Within PBEsol+DMFT, the W-Ta-Rh compound W$_{3}$TaRh$_{2}$ [Fmm2, no. 42] is found to have a Sommerfeld coefficient of 14.700 mJ/(mol K²).
Within PBEsol+DMFT, TaVCrC2 [R3m] is found to have a Sommerfeld coefficient of 10.595 mJ/(mol K²).
lanthanum zinc aluminum germanide (LaZnAlGe$_{2}$) [P3m1, no. 156] was studied in r2SCAN meta-GGA, where its energy above the convex hull equals 0.0 meV atom⁻¹, its crystal binding energy relative to isolated atoms equals 3.91 eV atom⁻¹, its DOS at the Fermi level equals 0.10 per eV per atom, its γ$_{bare}$ equals 1.20 mJ/(mol K²) and its density equals 5.61 g/cm^3.
Measurements on Be2Fe (P63/mmc) find a Sommerfeld coefficient of 4.32 mJ/(mol K²) and a density of 4.632 g/cm³ (X-ray density). Within r2SCAN meta-GGA, hexagonal Laves phase Be$_{2}$Fe is found to have an energy above the convex hull of 0.0 meV atom⁻¹, a crystal binding energy relative to isolated atoms of 4.32 eV atom⁻¹, a DOS at the Fermi level of 0.27 per eV per atom, a γ$_{bare}$ of 1.92 mJ/(mol K²) and a density of 4.74 g/cm^3.
Within r2SCAN meta-GGA, titanium vanadium palladium nitride (TiV$_{2}$PdN) [P4/mmm, no. 123] is found to have an energy above the convex hull of 37 meV atom⁻¹, a crystal binding energy relative to isolated atoms of 5.48 eV atom⁻¹, a DOS at the Fermi level of 0.39 per eV per atom, a γ$_{bare}$ of 4.60 mJ/(mol K²) and a density of 7.00 g/cm^3.
the Ta-Fe compound TaFe$_{5}$ [F$\bar{4}$3m, no. 216] was studied in r2SCAN meta-GGA, where its energy above the convex hull equals 0.0 meV atom⁻¹, its crystal binding energy relative to isolated atoms equals 5.26 eV atom⁻¹, its DOS at the Fermi level equals 0.58 per eV per atom, its γ$_{bare}$ equals 8.16 mJ/(mol K²), its density equals 9.98 g/cm^3 and its formation energy with SOC equals -0.044 eV atom⁻¹.
Ba$_{6}$Bi$_{2}$PSe [P2$_{1}$/c, no. 14] was studied in r²SCAN+rVV10, where its energy above the convex hull equals 67 meV atom⁻¹, its crystal binding energy relative to isolated atoms equals 3.83 eV atom⁻¹, its DOS at the Fermi level equals 0.36 per eV per atom, its γ$_{bare}$ equals 8.5 mJ/(mol K²), its density equals 5.20 g/cm^3 and its formation energy with SOC equals -1.354 eV atom⁻¹.
YNiCu3 [Cmcm] was studied in r2SCAN meta-GGA, where its energy above the convex hull equals 99 meV atom⁻¹, its crystal binding energy relative to isolated atoms equals 4.24 eV atom⁻¹, its DOS at the Fermi level equals 0.56 per eV per atom, its γ$_{bare}$ equals 6.65 mJ/(mol K²) and its density equals 7.59 g/cm^3.
C$_{5}$H$_{5}$Cs [Pnma, no. 62] was studied in r²SCAN+rVV10, where its vibrational contribution to the entropy at 50 K equals 28 J/(mol K), its vibrational contribution to the entropy at 100 K equals 62 J/(mol K), its vibrational contribution to the entropy at 200 K equals 110 J/(mol K), its vibrational contribution to the entropy at 298 K equals 147 J/(mol K), its vibrational contribution to the entropy at 600 K equals 248 J/(mol K) and its vibrational contribution to the entropy at 1000 K equals 348 J/(mol K).
cobalt aluminum silicide (CoAlSi) [F$\bar{4}$3m, no. 216] was studied in r²SCAN, harmonic, where its high-to-low edge ratio of the lowest-lying vibrational band gap at the r2SCAN level (1 if no gap opens) equals 1, its DFT-r2SCAN zero point energy equals 46.6 meV atom⁻¹ and its vibrational entropy S$_{vib}$ at 298 K (r2SCAN) equals 71.7 J/(mol K).
chromium titanium cobalt silicide (CrTiCoSi) [F$\bar{4}$3m, no. 216] was studied in PBEsol+DMFT, where its Sommerfeld coefficient equals 36.300 mJ/(mol K²).
HfTiIr4Zn2 [P4/mmm] was studied in PBEsol+DMFT, where its Sommerfeld coefficient equals 1.880 mJ/(mol K²).